Calculated properties

Calculations on a (11$\bar{2}$0)-oriented Hf$_2$ZrSiC$_4$ surface in P3m1, No. 156 (8.7 Å film) with HSE yield a CBM depth below vacuum of 2.36 eV.
Calculations on a (001)-oriented CsOH·3H$_2$O surface in P2$_1$/c, No. 14 (outermost layer H, subsurface H, from the bulk band edges) with r2SCAN+rVV10 yield a CBM depth below vacuum of 0.30 eV.
Calculations on a nanosheet of Hf$_2$SSe$_3$ with r²SCAN yield a CBM depth below vacuum of 4.96 eV.
With r²SCAN, we obtain for a (0001)-oriented ScAlTeO$_6$ surface in P$\bar{3}$1c, No. 163 (outermost layer a half layer of Sc, subsurface 3 O, from the bulk band edges) a CBM depth below vacuum of 4.91 eV.
Calculations on a (001)-oriented Ba$_2$Ca$_2$Bi$_2$O surface in I4/mmm, No. 139 (outermost layer Ba, subsurface Bi, from the bulk band edges) with r2SCAN+rVV10 yield a CBM depth below vacuum of 2.19 eV.
Calculations on a (010)-oriented CsScUSe$_5$ surface in Cmcm, No. 63 (outermost layer 2 Se, subsurface Cs, from the bulk band edges) with r2SCAN+rVV10 yield a CBM depth below vacuum of 3.64 eV.
With r²SCAN, we obtain for a (01$\bar{1}$2)-oriented BiAlF$_6$ surface in R$\bar{3}$, No. 148 (outermost layer F, subsurface 2 F, from the bulk band edges) a CBM depth below vacuum of 2.82 eV.
Calculations on a (001)-oriented In$_2$(C$_2$O$_4$)(SeO$_3$)$_2$·4H$_2$O surface in P$\bar{1}$, No. 2 (outermost layer O, subsurface O and H, from the bulk band edges) with HSE yield a CBM depth below vacuum of 2.55 eV.